Simulation summary

formula, space group, theory, remark, result, measured
monoclinic Ag(NH₃)I, P2₁/m, r2SCAN+rVV10, -, energy above hull 41 meV/atom; cohesive energy 3.10 eV/atom; density 4.52 g/cm³; formation energy with spin-orbit coupling -0.353 eV/atom, -
orthorhombic Ag₂HgSI₂, Cmc2₁, r2SCAN+rVV10, -, energy above hull 5 meV/atom; cohesive energy 2.44 eV/atom; density 6.34 g/cm³; formation energy with spin-orbit coupling -0.253 eV/atom, Ag2HgSI2 (orthorhombic): density = 6.35 g/cm³ (X-ray density)
rhombohedral Tl₈PaSe₆, R-3, r2SCAN+rVV10, -, energy above hull 22 meV/atom; cohesive energy 3.47 eV/atom; density 8.14 g/cm³; formation energy with spin-orbit coupling -0.619 eV/atom, -
rhombohedral RbHoSe₂, R-3m, r2SCAN+rVV10, 4f levels left out, energy above hull 0.0 meV/atom; density 5.71 g/cm³, -
monoclinic C₆H₃F₃, C2/c, r2SCAN+rVV10, -, energy above hull 338 meV/atom; cohesive energy 5.16 eV/atom; density 1.74 g/cm³, -
triclinic C₁₆H₂₂N₂O₄S, P1, r2SCAN+rVV10, -, energy above hull 174 meV/atom; cohesive energy 4.66 eV/atom; density 1.37 g/cm³, -
monoclinic vanadium pentoxide, C2/m, r2SCAN+rVV10, -, energy above hull 15 meV/atom; cohesive energy 5.94 eV/atom; density 3.50 g/cm³, "V2O5 (Pmmn): cohesive energy = 5.68 eV per atom (atomization enthalpy at 298 K, from measured heats, thermochemical cycle); V2O5 (shcherbinaite, Pmmn): density = 3.36 g/cm³ (synthetic)"
K3MnCrO8, R3m, r2SCAN, -, energy above hull 8 meV/atom; cohesive energy 4.34 eV/atom; density 2.89 g/cm³, -
tetragonal Fr₂VCl₅F, I4mm, r2SCAN+U+rVV10, -, energy above hull 1 meV/atom; density 4.31 g/cm³; formation energy with spin-orbit coupling -2.024 eV/atom, -
monoclinic Mg₂TaNi₃Bi₃, Cc, r2SCAN, -, energy above hull 95 meV/atom; cohesive energy 3.75 eV/atom; density 9.80 g/cm³; formation energy with spin-orbit coupling -0.134 eV/atom, -
monoclinic KGaI₂, Cm, r2SCAN+rVV10, -, energy above hull 109 meV/atom; cohesive energy 2.68 eV/atom; density 3.85 g/cm³; formation energy with spin-orbit coupling -0.950 eV/atom, -
triclinic SrCa₇Mn₅Ti₃O₂₂, P1, r2SCAN+U, -, energy above hull 94 meV/atom; density 4.22 g/cm³, -
monoclinic LaCdB₅O₁₀, P2₁/c, r2SCAN, -, energy above hull 0.0 meV/atom; cohesive energy 6.49 eV/atom; density 4.62 g/cm³, -
tetragonal CeMnSbO, P4/nmm, r2SCAN, -, energy above hull 0.0 meV/atom; cohesive energy 5.11 eV/atom; density 6.56 g/cm³; formation energy with spin-orbit coupling -1.960 eV/atom, -
rhombohedral Rb₄PrHo₃Se₈, R-3m, r2SCAN+rVV10, -, energy above hull 6 meV/atom; density 5.48 g/cm³, -
monoclinic RbIn₂TaCl₈, P2/m, r2SCAN+rVV10, -, energy above hull 88 meV/atom; cohesive energy 3.60 eV/atom; density 3.54 g/cm³; formation energy with spin-orbit coupling -1.521 eV/atom, -